CaGeAs2 [I-42d] was studied in DFT-LDA, where its unit cell volume equals 384.9 Å³, its number of formula units Z equals 4 and its volume per atom equals 24.06 Å³.

Within HSE06+D3(BJ), rhombohedral F6Re [#148] is found to have a cell volume (hexagonal axes) of 321.5 Å³ and a number of atoms in the cell of 21.

tetragonal CoH5LiSc [#129] was studied in GGA-PBE, where its unit cell volume equals 133.9 Å³ and its number of formula units Z equals 2.

tetragonal InO4Sb [#113] was studied in optB86b-vdW, where its unit cell volume (12 atoms) equals 149.8 Å³.

hexagonal B2CaRh3 [#191] was studied in r²SCAN, where its unit cell volume equals 78.00 Å³ and its number of atoms in the cell equals 6.

Within r²SCAN+rVV10, orthorhombic Sc2SrTe4 [#62] is found to have a volume of the conventional unit cell of 858.2 Å³, a number of formula units Z of 4 and a volume per atom of 30.65 Å³.

orthorhombic ordered Sn0.1Ge0.9 [#44] was studied in GFN1-xTB (tight binding), where its volume of the unit cell equals 499.7 Å³ and its number of atoms in the cell equals 20.

monoclinic CaO3S [#14] was studied in r²SCAN, where its cell volume equals 261.6 Å³, its number of atoms in the cell equals 20 and its volume per atom equals 13.08 Å³.